Calculated properties

We ran DFT-HSE06 on the (O_i + In_Ga) complex in β-gallia and found that its net spin magnetic moment m_s at defect charge +1 is 1 μ_B, its net spin magnetic moment m_s at defect charge 0 is 0 μ_B and its net spin magnetic moment m_s at defect charge -2 is 0 μ_B.